Computed values

[DFT-r2SCAN] Co3CdN (Pm-3m) (remark: metallic, and in good metals electrons carry most of the heat): bulk over shear modulus = 2.07, longitudinal sound speed = 6.03 km/s, transverse sound speed = 3.27 km/s, mean sound speed = 3.65 km/s, Debye temperature = 486 K, minimum lattice thermal conductivity = 1.4 W/(m K)
[r²SCAN+U] Sr₆YMn₀.₂₅Sc₀.₇₅(BO₃)₆ (P1̄, No. 2), chemically disordered alloy: mean nearest neighbour distances (Mn–O) = 2.04 Å, mean nearest neighbour distances (Sc–O) = 2.09 Å
[DFT-r2SCAN] Mg3PtAl3Sn2 (P-62m): states at the Fermi level = 0.15 per eV per atom
[DFT-r2SCAN] Mg₄IrCu (I422, No. 97): absorption of a small sphere in water (400 to 700 nm) = 19 μm²/μm³, absorption of a small sphere in water (700 to 1350 nm) = 4.1 μm²/μm³
[HSEsol] Al₃₂Sb₁₆AsP₁₅ (I4̄, No. 82): volume = 24.2 Å³ per atom
[PET-OMAD-S (machine-learned potential)] YPd4Cu2Cd (R-3m): elastic constant C11 = 186.8 GPa, elastic constant C12 = 119.0 GPa, elastic constant C13 = 99.09 GPa, elastic constant C33 = 186.8 GPa, elastic constant C44 = 12.54 GPa
[r²SCAN with HSE06 band edges] SnS2 (Fd-3m), Al on Sn's site: emission width at 300 K (electron capture at charge 0) = 0.47 eV
[DFT-HSE06] Gd₂FeC₂ (C2/m, No. 12): calculated band gap = 0.00 eV
[DFT-r2SCAN] rock-salt TaC (Fm-3m), at 600 K: median free path (heat carriers) = 79 nm, median speed (heat carriers) = 2.4 km/s, median lifetime (heat carriers) = 28 ps
[DFT-r2SCAN] L10 CoPt (P4/mmm), dilute Zr solute (remark: it replaces Co): heat of solution at saturation = 1.47 eV, change of volume = 10.2 Å³ per solute atom, solute moment = -0.1 μB
[TPSS] BeMn₃O₆ (R3, No. 146): net magnetic moment = 0.10 μB per atom
[HSE06+D3] Au₂In₂Se₃S (Pm, No. 6) (remark: without LO-TO splitting): highest zone-center phonon frequency = 341 cm⁻¹